Calculated properties

[r2SCAN+D3(BJ)] WV2SnS8 in P2/m (remark: doubtful): volume of the unit cell (12 atoms) = 230.6 Å³, volume per atom = 19.21 Å³
[LDA] platinum tetrafluoride in I41md: volume of the unit cell = 236.1 Å³, number of atoms in the cell = 20
[r²SCAN] Al8Se in I4/mmm: volume of the unit cell = 302.9 Å³, number of formula units Z = 2
[PET-OMAD-S (machine-learned potential)] Zr4Ru in R-3m: volume of the unit cell (hexagonal axes) = 296.9 Å³, number of atoms in the cell = 15
[r2SCAN+U] La2VO5 in P21/m: volume of the unit cell (16 atoms) = 246.9 Å³
[AM05] Ti2MoGe2 in P4/mbm: volume of the unit cell (10 atoms) = 152.5 Å³
[RPBE] cubic BaTiO3 in Pm-3m: volume of the unit cell (Z = 1) = 66.70 Å³
[HSEsol] RbScCl3 in P63/mmc: volume of the unit cell = 268.6 Å³, number of formula units Z = 2
[r²SCAN] Y3Mg2Al in P-3m1: volume of the unit cell (6 atoms) = 155.9 Å³, volume per atom = 25.99 Å³
[PBEsol] MgPtCu4 in F-43m: volume of the unit cell (Z = 4) = 310.4 Å³
[r²SCAN] B2 YCu: volume of the unit cell (Z = 1) = 41.58 Å³
[AM05] Au3PSe4 in Pmn21: volume of the unit cell (Z = 2) = 385.4 Å³
[r²SCAN] InBP2 in P-4m2: volume of the unit cell (4 atoms) = 71.45 Å³
[r²SCAN] NbGa in Cmmm: volume of the unit cell (4 atoms) = 65.94 Å³, volume per atom = 16.48 Å³
[AM05] A15 Mo3Ga: volume of the unit cell (8 atoms) = 118.1 Å³
[PET-MAD-S 1.6 (machine-learned potential)] zinc-blende cadmium selenide: volume of the unit cell = 230.8 Å³, number of atoms in the cell = 8, volume per atom = 28.85 Å³
[r²SCAN] CsTlIn2Br4 in P2/m: volume of the unit cell (Z = 1) = 317.5 Å³, volume per atom = 39.68 Å³
[PBEsol] RuPd3Ge2Si2 in P4mm: volume of the unit cell (Z = 1) = 115.1 Å³
[r2SCAN+rVV10] Ba3Pt2Bi7 in P2/m: volume of the unit cell = 382.4 Å³, number of atoms in the cell = 12
[PBEsol] Au2AgSn in P-6m2: volume of the unit cell (Z = 1) = 84.58 Å³
[PBEsol] Mg3Ag2Zn in Cmmm: volume of the unit cell = 210.3 Å³, number of formula units Z = 2
[r2SCAN+U] La5Ti4OsO18 in R3: volume of the unit cell (hexagonal axes) = 1055 Å³, number of formula units Z = 3
[r²SCAN] CaSnO3 in Cmcm: volume of the unit cell (Z = 4) = 243.6 Å³
[r²SCAN] gallium antimonide: volume of the unit cell = 230.6 Å³, number of atoms in the cell = 8